DFT results

* YOs2B2 [Fddd], (111) surface: RPBE RPBE molecular adsorption energy of N₂ -1.08 eV